DFT results

## Mg2NiSi (#194)
r2SCAN results
conventional cell volume: 125.0 Å³
number of formula units Z: 2

## CO2 (#60)
r2SCAN+D3(BJ) results
unit cell volume (Z = 4): 171.2 Å³

## CaCuZnMnSe4 (I-4)
r2SCAN results
cell volume V (Z = 2): 369.4 Å³

## CsBaCrF6 (#216)
r2SCAN+U results
cell volume V: 601.9 Å³
number of atoms in the cell: 36

## ellisite (Tl3AsS3) (#160)
PBEsol results
unit cell volume (hexagonal axes): 538.3 Å³
number of atoms in the cell: 21

## C18H12O4S4 (P-1)
r2SCAN+rVV10 results
unit-cell volume (Z = 1): 404.3 Å³
volume per atom: 10.64 Å³

## Bi5SbTe6 (#156)
GFN1-xTB (tight binding) results
volume of the unit cell: 363.1 Å³
number of formula units Z: 1

## Zr3PtGa5 (P-62m)
rev-vdW-DF2 results
unit cell volume: 157.6 Å³
number of formula units Z: 1